GaNaCl₂F₂ in Cmcm by r2SCAN+SOC → valence spin splitting 0.00 meV, valence spin splitting coefficient α 0.00 eV Å, conduction spin splitting 0.00 meV, conduction spin splitting coefficient α 0.00 eV Å
Mg2TaPd3Sb3 in Cc by r2SCAN+SOC → valence spin splitting 30 meV, valence spin splitting coefficient α 0.45 eV Å, conduction spin splitting 25 meV